Simulation summary

Crystal & Space group & Method & Computed electronic band gap [eV] & experiment \\
\hline
anatase TiO$_2$ & I4$_1$/amd & DD-r2SCANH & 3.99 & band gap 3.18 eV (anatase) \\